DFT results

compound; space group; case; functional; share of the density of states projected onto magnetic ions at the poorer gap edge in dynamical mean-field theory (0 if there is no gap or a wide band sets it) [%]
rhombohedral Pd12Co3Ti4Sc; R3m, #160; -; PBEsol+DMFT at 600 K with a fixed double counting; 0.00
rhombohedral Mn7Nb4Zr2; R-3m, #166; double counting: fixed, bands: pbesol, kelvin: 600; PBEsol+DMFT at 600 K with a fixed double counting; 0.00